First-principles data

We ran r2SCAN+rVV10 on HfTeS [P3m1] and found that its unit cell volume is 79.68 Å³, its number of formula units Z is 1 and its volume per atom is 26.56 Å³.
We ran DFT-r2SCAN on cubic Fe2TaSi [Fm-3m] and found that its unit cell volume is 198.6 Å³ and its number of formula units Z is 4.
We ran r2SCAN+rVV10 on monoclinic IrSi3P3 [Cm] and found that its unit cell volume (Z = 2) is 232.4 Å³.
When orthorhombic Co3RuSi8 [Pmmm] is calculated with GFN1-xTB (tight binding), the unit cell volume is 172.5 Å³, the number of formula units Z is 1 and the volume per atom is 14.37 Å³.